{"formula": "InTiAl₂Sb₄", "sg": "I4̄", "xc": "HISS", "volume of the unit cell [Å³]": 499.9, "number of formula units Z": 2, "volume per atom [Å³]": 31.24}
{"formula": "SnS", "sg": "Pnma", "xc": "DFT-PBEsol", "volume of the unit cell (Z = 4) [Å³]": 187.8}
{"formula": "SrHI", "sg": "P4/nmm", "xc": "rVV10", "volume of the unit cell [Å³]": 157.6, "number of atoms in the cell": 6}
{"formula": "Au₃TeSe₃Br", "sg": "R3m", "xc": "PET-OMat-S (machine-learned potential)", "volume of the unit cell (hexagonal axes) [Å³]": 730.1, "number of formula units Z": 3, "volume per atom [Å³]": 30.42}
{"formula": "KSrTiOsO6", "sg": "Fddd", "xc": "DFT-HSE06", "volume of the unit cell [Å³]": 1899, "number of formula units Z": 16}
{"formula": "BeSbF₅", "sg": "P4/n", "xc": "r2SCAN+rVV10", "volume of the unit cell (14 atoms) [Å³]": 205.4}
{"formula": "Sc₂NiSe₄", "sg": "Fd3̄m", "xc": "DFT-PBE", "remark": "not the ground state", "volume of the unit cell (Z = 8) [Å³]": 1294}
{"formula": "Ti₄O₅N", "sg": "I2₁2₁2₁", "xc": "DFT-r2SCAN", "volume of the unit cell (80 atoms) [Å³]": 849.6}
{"formula": "ordered Cd₀.₂Zn₀.₈Te", "sg": "I4̄m2", "xc": "r2SCAN+rVV10", "volume of the unit cell (20 atoms) [Å³]": 586.4, "volume per atom [Å³]": 29.32}
{"formula": "Cs₂MoOCl₅", "sg": "I4mm", "xc": "DFT-HSE06", "volume of the unit cell [Å³]": 572.4, "number of atoms in the cell": 18}
{"formula": "Li₂S (lithium sulfide)", "sg": "Pnma", "xc": "DFT-HSE06", "volume of the unit cell (12 atoms) [Å³]": 170.7}
{"formula": "Sn₃SSe₂", "sg": "C2/c", "xc": "PET-OMAD-S (machine-learned potential)", "volume of the unit cell [Å³]": 609.8, "number of formula units Z": 4, "volume per atom [Å³]": 25.41}
{"formula": "PdFe", "sg": "R3̄m", "xc": "DFT-PBEsol", "volume of the unit cell (hexagonal axes, Z = 3) [Å³]": 79.37}
{"formula": "LiCd₃", "sg": "Pm3̄m", "xc": "DFT-PBE", "remark": "doubtful", "volume of the unit cell (Z = 1) [Å³]": 83.09}
{"formula": "YPd2B2C", "sg": "I4/mmm", "xc": "DFT-r2SCAN", "volume of the unit cell (Z = 2) [Å³]": 152.0}
{"formula": "V₃Mo₂", "sg": "R3̄m", "xc": "mBEEF", "volume of the unit cell (hexagonal axes) [Å³]": 209.7, "number of atoms in the cell": 15, "volume per atom [Å³]": 13.98}